DFT results

Compound, Space group, Theory, Remark, Result
ordered MgSe0.5S2.5, "C2/c, monoclinic", PET-OMat-S (machine-learned potential), -, volume of the unit cell 680.6 Å³; number of atoms in the cell 32
AgIrPt4Al8, "P2/m, monoclinic", DFT-PBEsol, -, volume of the unit cell (Z = 1) 215.8 Å³; volume per atom 15.42 Å³
Na2LiBe2F7, P-421m, DFT (r2SCAN), -, volume of the unit cell (Z = 2) 271.9 Å³
HfTiNiSi3, "Amm2, orthorhombic", DFT (LDA), -, volume of the unit cell 171.6 Å³; number of formula units Z 2
K4Li4Te3Se, "Pm, monoclinic", hybrid DFT (HSE06), -, volume of the unit cell 333.3 Å³; number of atoms in the cell 12
TiRhCoAl, P4mm, MACE-MPA-0 (machine-learned potential), -, volume of the unit cell (4 atoms) 53.52 Å³
Ag2MgSiO4, I-42m, SevenNet-0 (machine-learned potential), -, volume of the unit cell 214.0 Å³; number of formula units Z 2
CdCrF6, "R-3, rhombohedral", hybrid DFT (HSE06), -, volume of the unit cell (hexagonal axes) 353.7 Å³; number of formula units Z 3
Y2CrAlO6, "P4/mmm, tetragonal", DFT (r2SCAN), not the ground state, volume of the unit cell 104.5 Å³; number of formula units Z 1
calcium magnesium silicide, "F-43m, cubic", r2SCAN+rVV10, -, volume of the unit cell (Z = 4) 303.5 Å³
BaSr3Ta4Ir4, I4mm, DFT (r2SCAN), -, volume of the unit cell 630.0 Å³; number of formula units Z 2
Na2BaCeCl8, "P2/m, monoclinic", r2SCAN+rVV10, -, volume of the unit cell (12 atoms) 324.0 Å³